crystal  space group  system  method  remark  result
amorphous Si2N2O  -  Al on Si's site, mean over sites  HSE06  this method missed its lab check in oxides; a learned potential made the glass; only 2 of 6 sites gave a value  vertical level position in the gap measured from EV, charge change 0 to -1 2.13 eV; 0 → -1 charge transition level below the conduction band bottom, atoms fixed in the relaxed structure of charge state 0 2.83 eV
Sc2Al  P63/mmc  -  HSE06  -  calculated energy gap 0.0 eV